Ag$_9$Cu (Pmmm, no. 47) / PET-OMat-S (machine-learned potential) / volume of the conventional unit cell 172.7 Å³ / number of atoms in the cell 10
NaNCO (R3m, no. 160) / WC / unit cell volume (hexagonal axes) 172.9 Å³ / number of formula units Z 3
KV2(P2O7)2 (P-1) / r2SCAN+U / conventional cell volume (Z = 1) 283.3 Å³
V$_3$NbAl$_2$N$_2$ (P3m1, no. 156) / PET-OMat-S (machine-learned potential) / unit cell volume 100.1 Å³ / number of formula units Z 1
MnCrGa (Fmm2, no. 42) / DFT (PBEsol) / volume of the unit cell (12 atoms) 139.8 Å³ / volume per atom 11.65 Å³
NaBa$_2$La$_5$Zn$_{16}$Al$_8$ (P4/mmm, no. 123) / r2SCAN+rVV10 / volume of the unit cell (32 atoms) 697.0 Å³
Mn$_2$B (I4/mcm, no. 140) / DFT (PBEsol) / unit cell volume 102.0 Å³ / number of atoms in the cell 12 / volume per atom 8.500 Å³
RuIr3O8 (Immm) / r2SCAN meta-GGA / cell volume V (Z = 2) 253.7 Å³
double perovskite LiLa$_2$NbO$_6$ / DFT (PBEsol) / volume of the conventional unit cell 253.2 Å³ / number of formula units Z 2
Cd$_3$Hg$_5$Se$_4$Te$_4$ (R3m, no. 160) / DFT (PBEsol) / volume of the unit cell (hexagonal axes) 1515 Å³ / number of formula units Z 3
PbZnSSe (R3m, no. 160) / r2SCAN+rVV10 / cell volume V (hexagonal axes) 979.8 Å³ / number of formula units Z 9 / volume per atom 27.22 Å³
HfSn$_2$O$_6$ (Cm, no. 8) / MACE-MPA-0 (machine-learned potential) / conventional cell volume 242.5 Å³ / number of formula units Z 2 / volume per atom 13.47 Å³
LuF$_2$ (Fm-3m, no. 225) / r2SCAN meta-GGA / unit-cell volume (Z = 4) 162.2 Å³
Sc2YAlO6 (P-6m2) / DFT (PBEsol) / cell volume 121.5 Å³ / number of formula units Z 1
GeS$_2$ (P2$_1$/c, no. 14) / HSE06+D3(BJ) / volume of the unit cell (Z = 4) 278.2 Å³
Li$_2$MoO$_3$(TeO$_3$) (P2$_1$/c, no. 14) / RPBE / unit-cell volume (Z = 4) 542.0 Å³